{"compound": "AgHg2GaF8", "space_group": "#12", "method": "r²SCAN shifted to the HSE06 gap", "refractive index n_b at 589 nm": 1.67, "principal index of refraction at λ = 589 nm with vibration direction 8° from c": 1.70, "589 nm index of refraction with vibration direction approximately normal to (100)": 2.03}
{"compound": "BiMg2AlO6", "space_group": "R3", "method": "r2SCAN", "bulk modulus B_0 [GPa]": 172}
{"compound": "Fr2KAt3", "space_group": "P-3m1", "method": "r²SCAN+rVV10", "in-plane electron effective mass m*_ab [m0]": 0.28, "electron effective mass along the c axis [m0]": 0.27}
{"compound": "Ag2CdGeS4", "space_group": "#33", "system": "hole-type charge carriers", "method": "HSE06 + SOC", "peak thermoelectric power factor per relaxation time at 300 K [×10¹⁰ W/(m K² s)]": 9.0, "peak thermoelectric power factor per relaxation time at 600 K [×10¹⁰ W/(m K² s)]": 21, "peak thermoelectric power factor per relaxation time at 900 K [×10¹⁰ W/(m K² s)]": 27}
{"compound": "MgTa2S4", "space_group": "#44", "method": "r2SCAN", "shear modulus [GPa]": 27.8, "Young modulus [GPa]": 76.3, "Poisson's ratio": 0.37, "ρ [g/cm3]": 6.66, "bulk modulus (K) [GPa]": 98.4, "universal anisotropy index (5G_V/G_R + K_V/K_R − 6)": 48}
{"compound": "BaAgAuS2", "space_group": "#67", "method": "r2SCAN", "specific heat at constant volume at 298 K [J/(g K)]": 0.236}
{"compound": "Ba2LaNbO6", "space_group": "C2/m", "system": "Y on Ba's site", "method": "r²SCAN with HSE06 band edges", "remark": "further charges may be stable", "full width at half maximum of the emission band at 300 K for hole capture at charge 0 [eV]": 0.65}
{"compound": "NbSi gate on amorphous Al2O3", "method": "r2SCAN", "remark": "a learned potential made the glass; this method failed a lab check: effective work function on HfO₂", "effective workfunction Φ_eff [eV]": 4.11}